Calculated properties

Calculations on the interface between crystalline Mo3TiC4 and amorphous ZrO2 with DFT-r2SCAN (remark: a learned potential made the glass; this method failed its lab check) yield a metal gate effective work function of 4.288 eV.